DFT results

Within PBEsol+DMFT, La4Ni3PtSn2 (Cm) is found to have an electronic heat capacity coefficient of 18.22 mJ/(mol K²).
Ba2CuGa7 (P-4m2) was studied in r²SCAN, where its energy above the hull (EAH) equals 28 meV per atom, its cohesive energy E_c equals 3.23 eV/atom, its N(E_F) equals 0.27 per eV per atom, its bare electronic specific heat coefficient γ equals 6.5 mJ/(mol K²) and its calculated density equals 6.29 g cm⁻³.
Within r²SCAN, monoclinic Ca3Ag4Al2 (C2/m, #12) is found to have an energy above the hull (EAH) of 37 meV per atom, a cohesive energy E_c of 3.06 eV/atom, a N(E_F) of 0.51 per eV per atom, a bare electronic specific heat coefficient γ of 10.89 mJ/(mol K²) and a calculated density of 4.86 g cm⁻³.
Within r²SCAN+rVV10, tetragonal HgInBr (P4/nmm, #129) is found to have an energy above the hull (EAH) of 67 meV per atom, a cohesive energy E_c of 2.05 eV/atom, a N(E_F) of 0.11 per eV per atom, a bare electronic specific heat coefficient γ of 0.81 mJ/(mol K²), a calculated density of 7.16 g cm⁻³ and an E_form (SOC) of -0.415 eV/atom.
rhombohedral CsLi3TiS4 (R3m, #160) was studied in a learned potential, harmonic, at constant volume, on a structure that the potential relaxed and DFT didn't, where its harmonic heat capacity at 298 K by a learned potential equals 199.8 J/(mol K).
orthorhombic TiGe (Pnma, #62) was studied in PBEsol+DMFT, where its electronic heat capacity coefficient equals 1.216 mJ/(mol K²).
monoclinic Hf8Ni4As3P (Cm, #8) was studied in PBEsol+DMFT, where its electronic heat capacity coefficient equals 27.38 mJ/(mol K²).
Within r²SCAN, tetragonal ZnIn2GeN4 (I-42m, #121) is found to have a lattice vibrational entropy at 50 K of 11.2 J/(mol K), a lattice vibrational entropy at 100 K of 43.2 J/(mol K), a lattice vibrational entropy at 200 K of 106.4 J/(mol K), a lattice vibrational entropy at 298 K of 159.2 J/(mol K), a lattice vibrational entropy at 600 K of 277.6 J/(mol K) and a lattice vibrational entropy at 1000 K of 374.4 J/(mol K).